First-principles data

Compound & Symmetry & Theory & Spin moment of Ce [μB] & measured \\
\hline
hexagonal cerous oxide & - & r2SCAN & 0.90 & - \\
tetragonal Cu2CeSi2 & I4/mmm, #139 & r²SCAN+D3 & 0.77 & ordered moment = 0.1 μB (ThCr2Si2 type, for Ce, incommensurate spin-density-wave order, neutron diffraction) \\